DFT results

r²SCAN predicts that As₂Pd₈Sn (P-1) has a ρ × λ (worst axis) of 25.0 ×10⁻¹⁶ Ω m².

r²SCAN predicts that CaMgCu2 (Pnma) has a ρ × λ (worst axis) of 35.1 ×10⁻¹⁶ Ω m².

r²SCAN predicts that AgBaMg₂Pt (I4mm) has a ρ × λ (worst axis) of 17.4 ×10⁻¹⁶ Ω m².

r²SCAN gives GaHfPdRh (I-4m2) a ρ × λ (worst axis) of 83.7 ×10⁻¹⁶ Ω m².

r²SCAN predicts that CCoSi₂VY₂ (Cm) has a ρ × λ (worst axis) of 88.3 ×10⁻¹⁶ Ω m².

r²SCAN gives As₂Bi₂Pd₃ (P2₁/c) a ρ × λ (worst axis) of 20.8 ×10⁻¹⁶ Ω m².

r²SCAN gives Al₈HfY₃ (P3m1) a ρ × λ (worst axis) of 33.0 ×10⁻¹⁶ Ω m².

r²SCAN predicts that Y2MnGaC (P4/mmm) has a ρ × λ (worst axis) of 25.7 ×10⁻¹⁶ Ω m².

r²SCAN predicts that La2FeIr2 (Immm) has a ρ × λ (worst axis) of 23.1 ×10⁻¹⁶ Ω m².

r²SCAN gives AsCo₄Mn₃ (I4/mmm) a ρ × λ (worst axis) of 19.7 ×10⁻¹⁶ Ω m² and a current spin polarization of 100 %.

r²SCAN gives Ge₃In₆La₇Pt₅ (P-6) a ρ × λ (worst axis) of 145 ×10⁻¹⁶ Ω m².

r²SCAN gives CrGa₃Mg₂ (Cmcm) a ρ × λ (worst axis) of 96.6 ×10⁻¹⁶ Ω m².

r²SCAN gives Ba3YZn4 (P4/mmm) a ρ × λ (worst axis) of 67.3 ×10⁻¹⁶ Ω m².

r²SCAN gives Ca₃IrZn (P2₁/c) a ρ × λ (worst axis) of 34.1 ×10⁻¹⁶ Ω m².

r2SCAN+rVV10 gives yttrium monobismuthide (P6₃/mmc) a ρ × λ (worst axis) of 120 ×10⁻¹⁶ Ω m².

r²SCAN predicts that Al₄Cu₂HfSc (Amm2) has a ρ × λ (worst axis) of 23.9 ×10⁻¹⁶ Ω m².

r²SCAN predicts that Fe₉Mo₂Zr (R-3m) has a ρ × λ (worst axis) of 24.1 ×10⁻¹⁶ Ω m² and a current spin polarization of 22 %.

r²SCAN predicts that AlPt₂Zr (P6₃/mmc) has a ρ × λ (worst axis) of 20.7 ×10⁻¹⁶ Ω m².

r2SCAN+rVV10 gives Bi₂PSr₂Y₂ (I4/mmm) a ρ × λ (worst axis) of 142 ×10⁻¹⁶ Ω m².

r²SCAN gives Au₃Zn₅ (C2/m) a ρ × λ (worst axis) of 22.5 ×10⁻¹⁶ Ω m².

r²SCAN predicts that DyPt₂Si (Pnma) has a ρ × λ (worst axis) of 36.2 ×10⁻¹⁶ Ω m².

r²SCAN predicts that LaCu2In2 (I4/mmm) has a ρ × λ (worst axis) of 18.1 ×10⁻¹⁶ Ω m².

r2SCAN+rVV10 gives As₄LaScY₂ (P2/m) a ρ × λ (worst axis) of 131 ×10⁻¹⁶ Ω m².

r2SCAN+rVV10 gives P₂Pa₆STe₃ (C2/m) a ρ × λ (worst axis) of 25.3 ×10⁻¹⁶ Ω m².

r²SCAN predicts that Cu₂Mn₃Pd₇ (Fmmm) has a ρ × λ (worst axis) of 17.9 ×10⁻¹⁶ Ω m².

r²SCAN gives AuPt₅V₄ (P4/mmm) a ρ × λ (worst axis) of 25.9 ×10⁻¹⁶ Ω m².

r²SCAN predicts that Au₄PdTi (C2/m) has a ρ × λ (worst axis) of 22.9 ×10⁻¹⁶ Ω m².

r²SCAN predicts that Co₉ErSi₂ (I4₁/amd) has a ρ × λ (worst axis) of 21.5 ×10⁻¹⁶ Ω m² and a current spin polarization of 57 %.

r²SCAN gives CrNi5 (Cmmm) a ρ × λ (worst axis) of 11.6 ×10⁻¹⁶ Ω m² and a current spin polarization of 20 %.

r²SCAN predicts that Ca3Mg2Au3 (P63/mcm) has a ρ × λ (worst axis) of 18.9 ×10⁻¹⁶ Ω m².

r²SCAN predicts that Pd7SnBi2P2 (I4/mmm) has a ρ × λ (worst axis) of 70.7 ×10⁻¹⁶ Ω m².

r2SCAN+rVV10 gives Y8GeTe4Se3 (R-3m) a ρ × λ (worst axis) of 43.1 ×10⁻¹⁶ Ω m².